Crystal & Space group & Case & Theory & Remark & Result \\
\hline
thallium barium iodide (TlBa$_5$I$_4$) & I4/m & - & r2SCAN+rVV10 & - & ⟨V$_{Bader}$⟩(Tl) 64.4 Å3; ⟨V$_{Bader}$⟩(Ba) 32.3 Å3; ⟨V$_{Bader}$⟩(I) 52.5 Å3 \\
La$_4$NS$_3$Cl$_3$ & P6$_3$mc & - & r²SCAN & - & frequency of the highest polar LO mode 505 1/cm \\
potassium barium uranium fluoride (K$_2$BaUF$_8$) & I$\bar{4}$m2 & - & r2SCAN+U & - & E above hull 11 meV per atom; ρ 4.73 g cm⁻³ \\
rubidium yttrium sulfide (RbYS$_2$) & R$\bar{3}$m & missing S atom (v$_{\mathrm{S}}$) & r2SCAN+rVV10 with HSE06 band edges & further charges may be stable & E$_{ZPL}$ (hole capture, initial charge +1) 1.75 eV; average phonon energy for hole capture in charge state +1 24 meV \\
Si2N2O & Cmc21 & O on N's site next to O on N's site & PBE0 & the host may rearrange around O_N–O_N(0) & (2+/0) level relative to the valence band maximum 3.52 eV \\
lanthanum palladium carbide (La$_4$PdC) & C2/c & - & r²SCAN & - & ΔE$_f$ -0.31 eV per atom \\
lanthanum bismuth selenide (La$_5$BiSe$_4$) & I4/m & - & GGA-PBEsol & - & mean atomic volume 28.9 Å3/atom \\
Hf6Co5Rh & C2/m & - & r²SCAN & - & Bader partial charge averaged over Hf sites 1.43 e; Bader partial charge averaged over Co sites -1.40 e; Bader partial charge averaged over Rh sites -1.57 e \\